Calculated properties

Crystal; Space group; Functional; Remark; Hole mass (harmonic mean over directions) [m_e]
InAlP2; P-4m2; GLLB-SC; -; 0.310
ordered W₀.₂₅Mo₀.₇₅S₂; Pmm2; r²SCAN+D3(BJ)-ATM+SOC; -; 0.667
ordered Sn₀.₅Si₀.₅O₂; P2; GGA-PBEsol; -; 5.449
In₂Al₅GaO₁₂; P1; GGA-PBE; doubtful; 3.106